Computed values

Q: What does r2SCAN meta-GGA give for the HfO2/crystalline Zr3Ta interface, interfacial oxygen 2 nm⁻² (remark: a learned potential made the glass)?
A: The metal work function after separation from the dielectric is 3.964 eV and the unrelaxed interfacial separation energy per unit area is 4.038 J m-2.

Q: What does r2SCAN meta-GGA give for the HfO2/Pd3Ni interface (remark: a learned potential made the glass)?
A: The metal work function after separation from the dielectric is 4.814 eV and the unrelaxed interfacial separation energy per unit area is 1.513 J m-2.

Q: What does r2SCAN meta-GGA give for crystalline Mo3WC4 on amorphous ZrO2 (remark: a learned potential made the glass)?
A: The metal work function after separation from the dielectric is 4.151 eV and the unrelaxed interfacial separation energy per unit area is 1.491 J m-2.

Task: estimate the r2SCAN meta-GGA result for the HfO2/crystalline Hf3AlC4 interface, interfacial oxygen 2 nm⁻² (remark: a learned potential made the glass).
Answer: metal work function after separation from the dielectric 4.732 eV and unrelaxed interfacial separation energy per unit area 4.295 J m-2

Q: What does r2SCAN meta-GGA give for the HfO2/Sb3Y interface (remark: a learned potential made the glass)?
A: The metal work function after separation from the dielectric is 3.54 eV and the unrelaxed interfacial separation energy per unit area is 1.33 J m-2.

Task: estimate the r2SCAN meta-GGA result for crystalline W3AlC4 on amorphous HfSiO4 with 4.5 O/nm² between them (remark: a learned potential made the glass).
Answer: metal work function after separation from the dielectric 4.902 eV

Q: What does r2SCAN meta-GGA give for the ZrO2/Mn3La interface (remark: a learned potential made the glass)?
A: The metal work function after separation from the dielectric is 2.722 eV and the unrelaxed interfacial separation energy per unit area is 2.699 J m-2.

Task: estimate the r2SCAN meta-GGA result for the ZrO2/Zn3La interface (remark: a learned potential made the glass).
Answer: metal work function after separation from the dielectric 2.616 eV and unrelaxed interfacial separation energy per unit area 2.581 J m-2

Q: What does r2SCAN meta-GGA give for the ZrO2/largely disordered Pb3Ti interface (remark: a learned potential made the glass)?
A: The metal work function after separation from the dielectric is 3.680 eV and the unrelaxed interfacial separation energy per unit area is 1.176 J m-2.

Task: estimate the r2SCAN meta-GGA result for the ZrO2/Mn3Al interface (remark: a learned potential made the glass).
Answer: metal work function after separation from the dielectric 4.134 eV and unrelaxed interfacial separation energy per unit area 2.570 J m-2

Task: estimate the r2SCAN meta-GGA result for the HfO2/Au interface (remark: a learned potential made the glass).
Answer: metal work function after separation from the dielectric 5.12 eV and unrelaxed interfacial separation energy per unit area 0.464 J m-2

Q: What does r2SCAN meta-GGA give for the HfSiO4/crystalline Ti3TaN4 interface, interfacial oxygen 2 nm⁻² (remark: a learned potential made the glass)?
A: The metal work function after separation from the dielectric is 4.511 eV and the unrelaxed interfacial separation energy per unit area is 2.147 J m-2.